Simulation summary

Q: What does PET-OMat-S (machine-learned potential) give for FeW7Ni2 [Amm2]?
A: The unit cell volume is 292.9 Å³ and the number of formula units Z is 2.